DFT results

At the GLLB-SC level, rhombohedral BaSrNH (R3m, #160) shows a theoretical minimum direct gap minus fundamental gap from GLLB-SC of 0.11 eV.